DFT results

We ran PET-OMat-S (machine-learned potential) on Cu2Na4PSb (Amm2, orthorhombic) and found that its unit cell volume is 358.3 Å³ and its number of formula units Z is 2. When SnZn2Na4GeO8 (P-1, triclinic) is calculated with LDA, the unit cell volume is 168.8 Å³ and the number of formula units Z is 1. We ran r2SCAN on NbCrN (niobium chromium nitride) (P4/nmm, tetragonal) and found that its conventional cell volume is 66.50 Å³, its number of formula units Z is 2 and its volume per atom is 11.08 Å³. We ran PBEsol on CoPt2Cu2 intermetallic (P-3m1, trigonal) and found that its conventional cell volume (5 atoms) is 64.99 Å³. When CdSiO3 (Pmn2_1, orthorhombic) is calculated with SevenNet-l3i5 (machine-learned potential), the volume of the conventional unit cell (Z = 2) is 166.9 Å³. When RbGeBi (P6_3mc, hexagonal) is calculated with GAM, the cell volume (6 atoms) is 241.9 Å³. We ran r2SCAN on Ca3IrO5 (calcium iridium oxide) (Pmma, orthorhombic) and found that its unit cell volume is 1021 Å³ and its number of atoms in the cell is 72. We ran PBE on PtCu intermetallic (Amm2, orthorhombic) and found that its unit cell volume (Z = 2) is 59.39 Å³. We ran r²SCAN+U on CuMgO2 (copper magnesium oxide) (I4_1/amd, tetragonal) and found that its unit-cell volume (Z = 8) is 309.1 Å³. We ran PET-OMat-S (machine-learned potential) on Ni3PdGeSi3 (R3, rhombohedral) and found that its unit cell volume (hexagonal axes, 24 atoms) is 304.4 Å³. When C18H28CuN6O10 (P-1, triclinic) is calculated with r²SCAN+rVV10, the unit-cell volume (63 atoms) is 556.3 Å³. When ordered CsI0.75Br0.25 (Im-3m, cubic) is calculated with PBE, the cell volume (16 atoms) is 784.1 Å³. We ran r2SCAN on CaPdCu (Pnma) and found that its unit-cell volume (12 atoms) is 227.6 Å³. We ran r²SCAN+rVV10 on Ca3Pb3Bi6Te16 (calcium lead bismuth telluride) (C2/m, monoclinic) and found that its unit cell volume is 1940 Å³ and its number of formula units Z is 2. When RuPt2NiGe4 (ruthenium platinum nickel germanide) (Pm, monoclinic) is calculated with PET-OMat-S (machine-learned potential), the volume of the conventional unit cell (Z = 1) is 125.9 Å³ and the volume per atom is 15.74 Å³. We ran RPBE on tetragonal CaC2 and found that its unit-cell volume is 101.4 Å³ and its number of atoms in the cell is 6.